Calculated properties

When TlAgV₂O₆ (C2/c, No. 15) is calculated with r2SCAN, the magnitude of the V quadrupole coupling constant is 4.81 MHz and the highest pure quadrupole resonance frequency of vanadium is 1.02 MHz. We ran r2SCAN on MgRh₄Sn₆ (I4̄2m, No. 121) and found that its L* value is 74, its CIELAB a* is -2, its CIELAB yellow-blue coordinate b* is -2 and its CIELAB chroma is 3. We ran r2SCAN on ScNbSi2O8 (I-4m2) (at 300 K) and found that its κ_L along a in a single 100 nm grain is 9.7 W m⁻¹ K⁻¹, its intragrain lattice thermal conductivity along b for a grain size of 100 nm is 9.7 W m⁻¹ K⁻¹ and its κ_L along c in a single 100 nm grain is 12 W m⁻¹ K⁻¹. We ran PET-OMat-S (machine-learned potential) on zirconium disilicide (Cmcm, No. 63) (remark: without LO-TO splitting) and found that its highest-frequency Γ mode without LO–TO splitting is 422 cm^-1. When Ba₈IrO₂ (C2/m, No. 12) is calculated with r²SCAN+rVV10, the site-projected magnetic moment of Ir is 0.03 μB. We ran r²SCAN+rVV10 on a-SnO₂–Ga₂O₃–ZnO (63.4 mol% SnO₂, 24.2 mol% Ga₂O₃, 12.4 mol% ZnO) (remark: a learned potential made the glass) and found that its specific heat capacity in the harmonic approximation at 500 K is 0.493 J/(g K) and its specific heat capacity in the harmonic approximation at 600 K is 0.510 J/(g K). When Tl2PbZnBr6 (P1) is calculated with r²SCAN+rVV10, the Zn–Br nearest-neighbor distance is 2.38 Å, the Pb–Br nearest-neighbor distance is 2.80 Å and the Tl–Br nearest-neighbor distance is 3.22 Å. When the cubic MgSe₂(100)/cubic RbCaF₃(100) heterojunction is calculated with r²SCAN+rVV10 with HSE06 band edges, the valence band lineup (film measured from the substrate) is 4.40 eV and the conduction band lineup (film measured from the substrate) is -1.65 eV. We ran r2SCAN on Ag₂HgSnTeSe₃ (Cm, No. 8) and found that its ρ is 6.326 g/cm^3, its nearest-neighbor distance averaged over all atoms is 2.632 Å, its lattice parameter along the a axis is 8.763 Å, its b lattice parameter is 8.614 Å, its lattice constant c is 7.597 Å and its conventional-cell β is 124.6 deg. When Nb₃Au₂ (I4/mmm, No. 139) is calculated with r2SCAN, the rms vibrational amplitude of niobium along a single axis at T = 298 K is 0.064 Å and the rms vibrational amplitude of gold along a single axis at T = 298 K is 0.076 Å. When quadruple perovskite PrMn₇O₁₂ (C2/m, No. 12) is calculated with HSE06 (remark: 4f levels left out), the calculated band gap E_g is 0.0 eV. When Co₂RuGaC (P4/mmm, No. 123) is calculated with r2SCAN, the density of states at the Fermi level is 0.33 per eV per atom. We ran rMS-RPBEl on Sb₃AsP₁₂ (R3m, No. 160) and found that its density of states N(E) averaged over approximately E_F ± 0.4 eV is 0.185 states/eV per atom. When PtRu₂(NH₃)₁₀Cl₁₀ (C2/m, No. 12) is calculated with r²SCAN+rVV10, the elastic constant C46 is 3.2 GPa. We ran r²SCAN+rVV10 on CeAuI₅ (C2/c, No. 15) and found that its average Bader volume of Ce is 20.0 Å^3, its average Bader volume of Au is 29.3 Å^3 and its average Bader volume of I is 47.9 Å^3. We ran r2SCAN on La₅Al₂As (I4/mcm, No. 140) and found that its magnitude of the As quadrupole coupling constant is 66.9 MHz and its highest pure quadrupole resonance frequency of arsenic is 33.5 MHz. We ran r2SCAN on HfIrZn2 (Pmmn) and found that its total DOS at the Fermi energy calculated with SOC is 0.36 per eV per atom and its cohesive energy with SOC is 4.39 eV per atom. We ran r²SCAN+rVV10 on BiInSe₂ (C2/m, No. 12) and found that its absorption cross section per unit volume of a small sphere in water from 400 to 700 nm is 7.6 μm²/μm³ and its absorption cross section per unit volume of a small sphere in water from 700 to 1350 nm is 1.8 μm²/μm³. We ran r2SCAN on Ag₂AlBO₄ (P4₂/nnm, No. 134) and found that its ρ is 5.72 g/cm^3, its energy relative to competing phases is 145 meV atom⁻¹ and its E_coh is 5.15 eV per atom. When the VB/6H-SiC(0001̄) interface is calculated with r²SCAN with HSE06 band edges (remark: this method failed its lab check), the n-type barrier height is 0.86 eV and the p-type barrier height is 2.04 eV. When CdIn₃GeN₅ (C222₁, No. 20) is calculated with an estimate of the branch point (r²SCAN), the charge neutrality level above the VBM is 1.36 eV. We ran r2SCAN on ScPt2ZnGa2 (P-3m1) and found that its absorption cross section per unit volume of a small sphere in water from 400 to 700 nm is 20 μm²/μm³ and its absorption cross section per unit volume of a small sphere in water from 700 to 1350 nm is 5.1 μm²/μm³. We ran r2SCAN on La₂RhIrB₂N₂ (P4̄m2, No. 115) and found that its average interband ε₂ between 800 and 2500 nm is 5.7. We ran r2SCAN on YSc₂Ag₆ (C2/m, No. 12) and found that its formation enthalpy is -0.2 eV per atom. We ran r2SCAN on Cu₅In (P4/mmm, No. 123) and found that its calculated band gap E_g is 0.0 eV. When Cu substituting for Cr in CrRh3 (Pm-3m) (1 in 8) is calculated with r2SCAN, the density of states N(E) averaged over approximately E_F ± 0.4 eV is 0.967 states/eV per atom, the spin polarisation near the Fermi level is 21.92 %, the total magnetization of the cell is 11.39 μB and the maximum local spin moment is 2.859 μB. When Ba₂V₃O₈(OH) (P2₁/m, No. 11) is calculated with r²SCAN+U (remark: without LO-TO splitting), the highest-frequency Γ mode without LO–TO splitting is 3301 cm^-1. When Mg3MnCo8 (R3m) is calculated with r²SCAN with spin–orbit coupling, the μ₀M_spin is 1.29 T. When InGaSe₂Te (Cm, No. 8) ((001) plane strained biaxially by -1.5%) is calculated with rVV10, the lowest optical-branch frequency at the BZ center (negative for an imaginary mode) is 10.55 cm^-1. We ran r2SCAN on La₂Pd₄SnSb₃ (P4̄m2, No. 115) and found that its ρ is 8.64 g/cm^3. We ran HSE06 on BaSrZr₂As₄O₁₆ (C2/m, No. 12) and found that its calculated lowest direct band-gap energy E_dir is 5.520 eV. When Ga2TeS2 (I41md) is calculated with r²SCAN+rVV10, the gravimetric heat capacity (T = 300 K) is 0.344 J/(g K).